TaRh (No. 123) by DFT-PBEsol → unit cell volume (2 atoms) 30.73 Å³
SnP$_{2}$O$_{6}$Cl$_{2}$ (No. 147) by r2SCAN+rVV10 → unit cell volume (Z = 1) 203.6 Å³
CaIrSi3 (I4mm) by PET-OMAD-S (machine-learned potential) → unit cell volume 171.0 Å³, number of formula units Z 2
SiS$_{2}$ (No. 14) by r2SCAN+D3(BJ) → unit cell volume 273.8 Å³, number of atoms in the cell 12
Cs$_{2}$V$_{2}$HF$_{5}$ (No. 63) by r2SCAN+U → unit cell volume (Z = 4) 660.8 Å³
Cs$_{2}$InBiCl$_{6}$ (No. 123) by PET-OMAD-S (machine-learned potential) → unit cell volume 343.3 Å³, number of formula units Z 1, volume per atom 34.33 Å³
MnCo2Al3 (P4/mmm) by DFT-PBEsol → unit cell volume 69.89 Å³, number of formula units Z 1
Mg$_{5}$TeSe$_{4}$ (No. 119) by r2SCAN+rVV10 → unit cell volume 547.8 Å³, number of formula units Z 2